Computed values

1. Hf4TaN4 [I4/m, #87], Al_i center: DFT (r2SCAN) interstitial aluminum binding energy -4.92 eV, voltage for inserting one aluminum atom -1.64 V, ΔV on adding one Al atom 15.6 Å^3, difference in total cell magnetic moment (with minus without one interstitial Al atom) 0.00 μ_B